DFT results

[MS-B86bl] cubic FeBa₄ (Pm3̄m): cell volume V = 277.5 Å³, number of atoms in the cell = 5
[r²SCAN] monoclinic Sn₃AgNi₃ (Cm): cell volume V = 240.3 Å³, number of formula units Z = 2